PBE predicts that Hf3Al3C5 (No. 194) has a unit-cell volume of 263.7 Å³, a number of formula units Z of 2 and a volume per atom of 11.99 Å³.
PBE gives Zn5HgSTe5 (Cm) a volume of the unit cell of 703.4 Å³, a number of formula units Z of 2 and a volume per atom of 29.31 Å³.
r²SCAN predicts that Sc3Sn (Pm-3m) has a unit-cell volume (Z = 1) of 92.08 Å³.
PBEsol gives AcCN2F (No. 11) a volume of the conventional unit cell (Z = 2) of 142.7 Å³.
PBEsol predicts that HfMoN2 (Pmma) has a conventional cell volume (Z = 2) of 84.44 Å³.
r2SCAN+U gives HfTiO4 (P21/c) a unit-cell volume of 260.2 Å³ and a number of atoms in the cell of 24.
r2SCAN+rVV10 predicts that TlCrO2Cl2 (Pmm2) has a cell volume V of 108.9 Å³, a number of formula units Z of 1 and a volume per atom of 18.15 Å³.
PET-MAD-S 1.6 (machine-learned potential) gives MgCuSe2 (No. 156) a conventional cell volume (Z = 1) of 93.23 Å³.
PBEsol gives KScS2 (No. 194) a unit cell volume (Z = 2) of 177.4 Å³.
r²SCAN gives BaRh2Sn (No. 59) a unit cell volume of 197.4 Å³ and a number of formula units Z of 2.
r²SCAN predicts that LaYS2 (No. 166) has a unit cell volume (hexagonal axes) of 278.7 Å³, a number of formula units Z of 3 and a volume per atom of 23.22 Å³.
r²SCAN gives Li5HfNAs2 (No. 123) a unit cell volume (Z = 1) of 134.3 Å³ and a volume per atom of 14.92 Å³.
PBEsol predicts that SrHgSi (No. 194) has a cell volume V of 152.5 Å³ and a number of formula units Z of 2.
r²SCAN gives ScRhAl (No. 74) a conventional cell volume (Z = 4) of 198.4 Å³ and a volume per atom of 16.53 Å³.
rVV10 predicts that C2H12Ga2N2 (No. 14) has a unit cell volume (Z = 2) of 340.9 Å³.
HSE06 gives Mn2NiGe (No. 123) a conventional cell volume of 58.50 Å³, a number of atoms in the cell of 4 and a volume per atom of 14.62 Å³.
r2SCAN+D3(BJ)-ATM gives beryllium diphosphide (No. 14) a unit-cell volume of 385.2 Å³ and a number of atoms in the cell of 24.
WC gives CaAuSi3 (No. 107) a volume of the unit cell (Z = 2) of 184.9 Å³ and a volume per atom of 18.49 Å³.
PBE gives HfPt3Si4 (Pm) a conventional cell volume (8 atoms) of 131.0 Å³.
r²SCAN predicts that CaSeO3 (P21) has a unit cell volume (30 atoms) of 503.1 Å³ and a volume per atom of 16.77 Å³.
r²SCAN predicts that langbeinite-type Rb2Cd2(SO4)3 has a volume of the unit cell of 1126 Å³ and a number of formula units Z of 4.
PET-OMat-S (machine-learned potential) gives chalcopyrite copper indium telluride a cell volume V of 498.7 Å³, a number of formula units Z of 4 and a volume per atom of 31.17 Å³.
PBE gives AlBNAs (No. 25) a unit cell volume of 49.80 Å³ and a number of formula units Z of 1.
r²SCAN gives Fe2CoZn (No. 123) a unit cell volume of 47.36 Å³ and a number of atoms in the cell of 4.
PET-OMAD-S (machine-learned potential) predicts that silver sulfide (No. 19) has a unit-cell volume of 208.4 Å³ and a number of atoms in the cell of 12.
r²SCAN predicts that MgRhB (F-43m) has a unit cell volume of 167.4 Å³ and a number of formula units Z of 4.
PET-MAD-S 1.6 (machine-learned potential) gives HgCd6Se5Te2 (No. 160) a unit cell volume (hexagonal axes) of 1288 Å³, a number of formula units Z of 3 and a volume per atom of 30.66 Å³.
PBE predicts that CoIr2Si6 (No. 71) has a volume of the unit cell (Z = 2) of 264.8 Å³.
r²SCAN gives Sr2In5Al (No. 123) a unit cell volume of 217.4 Å³ and a number of formula units Z of 1.
PBEsol gives SrCa5Se6 (No. 189) a conventional cell volume (12 atoms) of 317.0 Å³ and a volume per atom of 26.42 Å³.
r2SCAN+rVV10 gives PbThTe3 (No. 11) a cell volume V (Z = 2) of 344.9 Å³.
r2SCAN+rVV10 predicts that RaAl2Te4 (No. 66) has a unit cell volume (28 atoms) of 1027 Å³.